Calculated properties

| Compound | Symmetry | Method | Result |
|---|---|---|---|
| NaMgSeCl | Pmc2_1, orthorhombic | r²SCAN | electronic dielectric constant 3.01; frequency of the lowest Γ-point optical mode 20 1/cm; frequency of the highest optical mode at the Γ point (LO–TO splitting included) 339 1/cm |
| LuTiNbO6 | R3, rhombohedral | r²SCAN | electronic dielectric constant 4.39; frequency of the lowest Γ-point optical mode 144 1/cm; frequency of the highest optical mode at the Γ point (LO–TO splitting included) 854 1/cm |
| GaGe2P | R3m, rhombohedral | HSE06 | electronic dielectric constant 11.96; frequency of the lowest Γ-point optical mode 73 1/cm; frequency of the highest optical mode at the Γ point (LO–TO splitting included) 391 1/cm |
| PbLaO2Cl | Cmcm, orthorhombic | r²SCAN | electronic dielectric constant 4.56; frequency of the lowest Γ-point optical mode 78 1/cm; frequency of the highest optical mode at the Γ point (LO–TO splitting included) 549 1/cm; average polar-mode frequency ⟨ω⟩ 120 1/cm |